As3Ga4N (P-43m, No. 215) by r²SCAN -> shear elastic modulus 52.5 GPa, E-modulus 131 GPa, ν 0.25, ρ 5.54 g cm⁻³, bulk modulus under hydrostatic loading 88.0 GPa, A^U 0.36
Bi4HfSc3 (Cmmm, No. 65) by r2SCAN+rVV10 -> shear elastic modulus 40.7 GPa, E-modulus 103 GPa, ν 0.26, ρ 9.02 g cm⁻³, bulk modulus under hydrostatic loading 72.3 GPa, A^U 1.3
LaPRh2Sn (P4/nmm, No. 129) by r²SCAN -> shear elastic modulus 54.5 GPa, E-modulus 143 GPa, ν 0.31, ρ 8.36 g cm⁻³, bulk modulus under hydrostatic loading 128 GPa, A^U 0.06
FeMn4Rh5 (P4/mmm, No. 123) by r²SCAN -> shear elastic modulus 92.3 GPa, E-modulus 238 GPa, ν 0.29, ρ 9.51 g cm⁻³, bulk modulus under hydrostatic loading 190 GPa, A^U 0.15